Q: What does r²SCAN+rVV10 give for Si (110) with a HfSiO4 (101) overlayer, coincidence cell 2?
A: The work per unit area to separate the interface into two free surfaces is 0.976 J m-2, the shortest distance across the interface is 1.75 Å and the interfacial dipole shift is -0.898 eV.

Task: estimate the r²SCAN+rVV10 result for Pnnm OsSb2(110) on I-42d CuBSe2(101).
Answer: work per unit area to separate the interface into two free surfaces 1.06 J m-2, shortest distance across the interface 2.48 Å and interfacial dipole shift -0.34 eV

Q: What does r²SCAN+rVV10 give for hexagonal BN (0001) with a Rh (110) overlayer (remark: this method failed a lab check: work of separation)?
A: The work per unit area to separate the interface into two free surfaces is 0.993 J m-2.

Q: What does r²SCAN+rVV10 give for rhombohedral MoS2 (0001) with a ScGe (111) overlayer, coincidence cell 2 (remark: this method failed a lab check: work of separation)?
A: The work per unit area to separate the interface into two free surfaces is 0.583 J m-2.

Q: What does r²SCAN+rVV10 give for ZnTe (111)B with a Bi4Te3 (10-14) overlayer?
A: The work per unit area to separate the interface into two free surfaces is 0.56 J m-2, the shortest distance across the interface is 2.69 Å and the interfacial dipole shift is -1.22 eV.

Q: What does r²SCAN+rVV10 give for Fm-3m NiSi2(110) on R3m InGaZnO4(11-20), fit 2 (remark: this method failed a lab check: work of separation)?
A: The work per unit area to separate the interface into two free surfaces is 1.43 J m-2.

Q: What does r²SCAN+rVV10 give for AlInAs2 (112) [zincblende (110)] with a RuSi (110) overlayer?
A: The work per unit area to separate the interface into two free surfaces is 1.81 J m-2, the shortest distance across the interface is 2.41 Å and the interfacial dipole shift is 0.90 eV.

Task: estimate the r²SCAN+rVV10 result for BaO (100) with a BaSi2O5 (100) overlayer.
Answer: work per unit area to separate the interface into two free surfaces 0.55 J m-2, shortest distance across the interface 2.57 Å and interfacial dipole shift -0.18 eV